formula; space group; case; theory; remark; result; experimental value
Sc2CoGeSi; C2/m; -; r²SCAN; -; magnetic moment 0.00 μB per atom; -
NaFeO2; Pna21; -; r²SCAN; -; "TN 923 K; mean-field critical temperature 1440 K; Curie-Weiss temperature θCW -1360 K; spin-wave bandwidth 163 meV; maximum magnon velocity v_max 49 km s⁻¹"; Néel temperature 723 K (β, weak ferromagnetism sets in at same temperature)
(010)-oriented In4GaN5 surface; Cmc2_1; -; r²SCAN; -; surface energy 1.48 J/m²; -
ZrPdGa5; P4/mmm; -; r²SCAN; -; "imaginary dielectric function ε2 (interband only) at 0.5 eV 69; imaginary dielectric function ε2 (interband only) at 0.75 eV 43; imaginary dielectric function ε2 (interband only) at 1 eV 29; imaginary dielectric function ε2 (interband only) at 1.25 eV 22; imaginary dielectric function ε2 (interband only) at 1.5 eV 21; imaginary dielectric function ε2 (interband only) at 2 eV 24"; -
Sr2IrRuFe2Ge4; C222; -; r²SCAN; doubtful; frequency of the lowest Γ-point optical mode (negative values denote imaginary frequencies) 31.03 cm-1; -
K2Tl2PtO6; C2/m; -; r²SCAN; -; "main component Vzz of the EFG tensor at K -3.55 ×10²¹ V/m²; electric field gradient asymmetry η at the potassium nucleus 0.15; absolute value of the nuclear quadrupole coupling constant of potassium 5.17 MHz; frequency of the uppermost K NQR line 2.60 MHz; main component Vzz of the EFG tensor at Tl 22.1 ×10²¹ V/m²; electric field gradient asymmetry η at the thallium nucleus 0.07"; -
Ba3ScTe5; P6_3/mcm; -; r2SCAN+rVV10; -; "imaginary dielectric function ε2 (interband only) at 3 eV 7.5; imaginary dielectric function ε2 (interband only) at 5 eV 9.4"; -
C25H28N2O12S2; P1; -; r2SCAN+rVV10; -; formation energy from the elements -0.39 eV atom⁻¹; -
Ni3Pt8Zn; P-3m1; -; r²SCAN; -; "density ρ 17.51 g/cm^3; energy of cohesion 5.28 eV atom⁻¹; total DOS at the Fermi energy 0.506 per eV per atom"; -
Bi3ScO6; R-3; -; r²SCAN; -; "shear modulus G 35.5 GPa; elastic modulus 91.9 GPa; Poisson ratio (ν) 0.29; density ρ 7.95 g/cm^3; B 73.9 GPa; universal anisotropy index A^U 0.13"; -
NiPd3Sn2; Ibam; -; r²SCAN; -; Fermi-level DOS including spin-orbit effects 0.21 per eV per atom; -
W3O7N; Amm2; -; r²SCAN; -; "shear modulus G 94 GPa; elastic modulus 246 GPa"; -
Rb4K3AgF8; R-3m; -; r²SCAN; -; "energy above hull (E_hull) 27 meV per atom; energy of cohesion 3.62 eV atom⁻¹; density ρ 3.76 g/cm^3"; -
CaZnAsF; P4/nmm; -; r²SCAN; -; "rms vibrational amplitude of calcium in the c direction at 298 K 0.106 Å; rms displacement of Ca perpendicular to c at 298 K 0.098 Å; rms vibrational amplitude of zinc in the c direction at 298 K 0.118 Å; rms displacement of Zn perpendicular to c at 298 K 0.100 Å; rms vibrational amplitude of arsenic in the c direction at 298 K 0.094 Å; rms displacement of As perpendicular to c at 298 K 0.092 Å"; -
CaZrO3(001) [Pnma]/AlGaAs2(100) [P-4m2] [zincblende (110)]; -; -; r2SCAN+rVV10 with HSE06 band edges; -; "valence band offset of CaZrO3 with respect to AlGaAs2 -3.41 eV; conduction band offset of CaZrO3 with respect to AlGaAs2 0.473 eV"; -
(001)-oriented NbCoGe surface; Pnma; d_slab = 14.2 Å; vdW-DF3-opt2; doubtful: it includes the strain energy of another functional's geometry; surface energy 3.00 J/m²; -
CsYCo2Br8; C2/m; -; r2SCAN+U+rVV10 shifted to the HSE06 gap; -; "refractive index along the b axis at 589 nm 1.82; n (λ = 589 nm, E at 37° to a) 1.83; refractive index (589 nm, 25° from c) 1.87"; -
delafossite AgAlO2; R-3m; -; r²SCAN; -; "large-polaron binding energy for holes 123 meV; Fröhlich polaron binding energy Ep (electron) 68 meV"; -
Cr4InAlC2; P-6m2; -; r²SCAN; -; "main component Vzz of the EFG tensor at In -22.2 ×10²¹ V/m²; electric field gradient asymmetry η at the indium nucleus 0.00; absolute value of the nuclear quadrupole coupling constant of indium 414 MHz; frequency of the uppermost In NQR line 69.1 MHz; main component Vzz of the EFG tensor at Al -4.38 ×10²¹ V/m²; electric field gradient asymmetry η at the aluminum nucleus 0.00"; -
BaGdAuSe3; Cmcm; -; HSE06; -; "theoretical lowest direct bandgap 2.23 eV; theoretical E_gap with SO coupling 1.90 eV"; -
Sc2GaAl2N5; R-3m; Ge substituting for Ga, 1 in 4; LDA; -; "theoretical max. energy gap near EF 1.013 eV; theoretical E_LUMO − E_HOMO 0.000 eV"; -
Al2O3(01-12) [R-3c]/Ba2ZnN2(110) [I4/mmm]; -; -; r2SCAN+rVV10 with HSE06 band edges; -; "valence band offset of Al2O3 with respect to Ba2ZnN2 -3.05 eV; conduction band offset of Al2O3 with respect to Ba2ZnN2 3.96 eV"; -
Ca2MgIn5; I4/mmm; -; r²SCAN; -; "average Bader charge of Ca 1.28 e; average Bader charge of Mg 1.18 e; average Bader charge of In -0.75 e"; -
ZrTa; P4/nmm; -; SOGGA; -; "C13 104.9 GPa; C33 164.0 GPa; C44 55.88 GPa; ν_VRH 0.330; longitudinal acoustic velocity (polycrystalline average) 4.154 km s⁻¹; shear sound speed (polycrystalline) 2.094 km s⁻¹"; -